Simulation summary

Compound  Space group  Functional  Average electron effective mass [m_0]
BaZrS$_{3}$  R$\bar{3}$c, rhombohedral  r²SCAN+D3(BJ)-ATM  0.34